| Formula | Space group | Case | Functional | Remark | Result |
|---|---|---|---|---|---|
| calcium metagermanate | I4_1/a | calcium-on-germanium antisite (CaGe), Wyckoff site 4b, x = 0, y = 0.25, z = 0.62 | DD-RSH-CAM | further charges may be stable | charge-state transition level (-2/-1) referenced to the VBM 2.64 eV; charge-state transition level (-2/-1) under the CBM 3.76 eV |
| palladium hafnium selenide (PdHfSe2) | P2_1/c | - | hybrid DFT (HSE06) | - | theoretical lowest direct bandgap 0.94 eV; theoretical band gap including spin-orbit coupling 0.92 eV; theoretical minimum vertical band gap in the presence of SOC 0.92 eV |
| intermetallic Ba3In11 | Immm | - | DFT (r2SCAN) | - | modulus of rigidity (G) 16.5 GPa; elastic modulus (E) 43.2 GPa; Poisson's ratio 0.31; crystallographic density Dx 6.60 g cm⁻³; K 37.2 GPa; universal anisotropy index A^U 0.39 |
| intermetallic Ba2RhCu | P6_3/mmc | - | rev-vdW-DF2 | - | mean atomic volume 34.1 Å³ per atom |
| intermetallic TaCoNiZn | F-43m | - | DFT (r2SCAN) | - | interband imaginary permittivity ε″ at 0.5 eV 11; interband imaginary permittivity ε″ at 0.75 eV 17; interband imaginary permittivity ε″ at 1 eV 18; interband imaginary permittivity ε″ at 1.25 eV 19; interband imaginary permittivity ε″ at 1.5 eV 23; interband imaginary permittivity ε″ at 2 eV 32 |
| double perovskite Sr2AlTaO6 | Fm-3m | As substituting for O, 1 in 24 | hybrid DFT (HSE06) | doubtful: it includes the strain energy of another functional's geometry | ΔE_sub 9.74 eV |
| magnesium chromium tantalum nitride (Mg3CrTa3N8) | R-3m | - | r²SCAN + SOC | - | magneto-crystalline anisotropy energy density K_MCA 0.033 MJ/m³; magnetic anisotropy energy (MAE) 0.034 meV per magnetic atom |
| Mn2Fe4GeSi | R-3m | - | DFT (r2SCAN) | - | Bader partial charge averaged over Mn sites 0.44 e; Bader partial charge averaged over Fe sites -0.07 e; Bader partial charge averaged over Ge sites -0.41 e; Bader partial charge averaged over Si sites -0.20 e |
| Nb4BSe5 | C2/m | - | DFT (r2SCAN) | - | mean Nb Bader volume 13.4 Å3; mean B Bader volume 12.7 Å3; mean Se Bader volume 26.2 Å3 |
| MoGeO2 | C2/m | (010)-plane biaxial strain: -1% | hybrid DFT (HSE06) | doubtful; without LO-TO splitting | highest optical phonon frequency at Γ 600 cm-1 |
| C16H10O4 | P2_1/c | - | r²SCAN+rVV10 shifted to the HSE06 gap | - | long-wavelength refractive index 2.02; ε∞ 4.09; optical constant n at 589 nm 2.36; long-wavelength refractive-index anisotropy 0.339; birefringence (λ = 589 nm) 0.695; optical absorption edge at 1 μm⁻¹ (direct transitions only) 2.56 eV |
| M'-lutetium tantalate | P2/c | hydrogen interstitial defect (H_i) | hybrid DFT (HSE06) | - | charge-state transition level (-1/+1) referenced to the VBM 4.19 eV; charge-state transition level (-1/+1) under the CBM 1.57 eV |
| molybdenum ruthenium iridium oxide (MoRuIrO6) | P3m1 | (0001)-plane biaxial strain: +1% | DFT-PBEsol | - | net magnetization 0.21 μB per atom |
| lead titanium oxide (PbTi3O7) | P2_1/m | titanium-on-lead antisite (TiPb) | DD-RSH-CAM | further charges may be stable | charge-state transition level (+1/+2) referenced to the VBM 2.36 eV |
| Ni4SiB | P2_1/m | - | DFT (r2SCAN) | - | modulus of rigidity (G) 70 GPa; elastic modulus (E) 191 GPa |
| calcium magnesium arsenide (Ca2MgAs2) | Cmc2_1 | substitutional oxygen impurity at the arsenic site (OAs), Wyckoff position 4a (0, 0.18, 0.75) | hybrid DFT (HSE06) | - | charge-state transition level (0/+1) referenced to the VBM 1.57 eV; charge-state transition level (0/+1) under the CBM 0.33 eV; charge-state transition level (-1/0) referenced to the VBM 1.61 eV; charge-state transition level (-1/0) under the CBM 0.28 eV |
| scandium iron cobalt boride (Sc2FeCo5B2) | P4/mbm | - | DFT (r2SCAN) | - | number of electrons in occupied 3d states per Sc atom 2.0; band center ε_3d − EF of occupied Sc states -2.50 eV; number of electrons in occupied 3d states per Fe atom 6.5; band center ε_3d − EF of occupied Fe states -3.31 eV; number of electrons in occupied 3d states per Co atom 7.9; band center ε_3d − EF of occupied Co states -2.13 eV |
| AgCuCdSnSeS3 | P1 | - | DFT (r2SCAN) | without LO-TO splitting | highest optical phonon frequency at Γ 316 cm-1 |
| strontium scandium arsenide (Sr3ScAs3) | Cmce | - | hybrid DFT (HSE06) | - | theoretical band gap Eg 1.93 eV |
| tetragonal Hf3Si2(100) on a tetragonal Ba4As2O(001) substrate | - | - | r²SCAN+rVV10 | - | closest atomic contact across the interface 2.81 Å; potential step due to the interface dipole 1.30 eV |
| nickel scandium oxide (Ni2Sc2O7) | Fd-3m | substitutional carbon impurity at the oxygen site (CO), Wyckoff position 48f (0.34, 0.12, 0.12), chemical potentials set by the host's decomposition products | r²SCAN with HSE06 band edges | further charges may be stable | energy of defect formation with the Fermi level at the gap centre 4.98 eV |
| lanthanum silver tin sulfide (La3AgSnS7) | P6_3 | n-type carriers | HSE06 + SOC | - | thermopower S with 1e+18 carriers/cm³ at 600 K -654 uV/K; thermopower S with 1e+19 carriers/cm³ at 600 K -456 uV/K; thermopower S with 1e+20 carriers/cm³ at 600 K -264 uV/K; thermopower S with 1e+21 carriers/cm³ at 600 K -96 uV/K |
| intermetallic ScCuAuIn | F-43m | - | DFT (r2SCAN) | - | color coordinate L* 77; color coordinate a* 3; CIELAB b* (+ yellow, − blue) 8; CIELAB chroma C* 9 |
| intermetallic Fe2Pt3Pd7 | C2/m | - | PBEsol+SOC | - | electronic DOS in a window of about ±0.4 eV centered on the Fermi energy 1.083 states/eV per atom; maximum local spin moment 3.243 Bohr magnetons; magnitude of the largest atomic orbital magnetic moment 0.076 Bohr magnetons |